DFT results

Calculations on Co7Al (Fm-3m) with GGA-PBEsol yield a volume of the conventional unit cell (32 atoms) of 343.1 Å³. Calculations on KFeCr2O8 (C2/m) with r²SCAN+U yield a conventional cell volume of 363.4 Å³ and a number of atoms in the cell of 24. Calculations on KCo2F6 (F-43m) with r²SCAN+U yield a unit cell volume of 491.8 Å³ and a number of atoms in the cell of 36. Calculations on LaLuPBi (R3m) with GGA-PBEsol yield a conventional cell volume (hexagonal axes) of 327.3 Å³ and a number of atoms in the cell of 12. Calculations on MoIrGe (Imma) with MACE-MPA-0 (machine-learned potential) yield a conventional cell volume of 177.5 Å³, a number of formula units Z of 4 and a volume per atom of 14.80 Å³. With r²SCAN+rVV10, we obtain for GaReI6 (P-1) a volume of the conventional unit cell (48 atoms) of 1960 Å³. Calculations on Hf2AlSi2 (Immm) with r²SCAN yield a unit cell volume of 165.9 Å³ and a number of formula units Z of 2. Calculations on SrHg4Ge3 (P4/mmm) with GGA-PBEsol yield a volume of the conventional unit cell (8 atoms) of 189.7 Å³. With MACE-MPA-0 (machine-learned potential), we obtain for Ir2Pd3 (Immm) a volume of the unit cell (Z = 2) of 148.0 Å³ and a volume per atom of 14.80 Å³. With r²SCAN+rVV10, we obtain for LiMnAs (P4/nmm) a unit cell volume of 107.5 Å³ and a number of atoms in the cell of 6. With GGA-PBE, we obtain for HfCoPdSi2 (I-4m2) a volume of the unit cell of 146.8 Å³ and a number of atoms in the cell of 10. Calculations on SnTiS2Se2 (P3m1) with LDA yield a conventional cell volume of 126.1 Å³ and a number of formula units Z of 1.